Computed values

Compound, Space group, Case, Functional, Thermopower at 300 K for a doping level of 1e+18 cm⁻³ [μV/K], Thermopower at 300 K for a doping level of 1e+19 cm⁻³ [μV/K], Thermopower at 300 K for a doping level of 1e+20 cm⁻³ [μV/K], Thermopower at 300 K for a doping level of 1e+21 cm⁻³ [μV/K]
Li₄SeO₅, C2/c, mobile holes (h⁺), HSE06+SOC, 681, 483, 289, 123